First-principles data

## rhombohedral Al₂MgSr in R3m
r2SCAN results
conventional cell volume (hexagonal axes): 329.2 Å³
number of formula units Z: 3

## tetragonal Ba₂LiNS in P4/mmm
r²SCAN+D3(BJ) results
volume of the unit cell (Z = 1): 118.3 Å³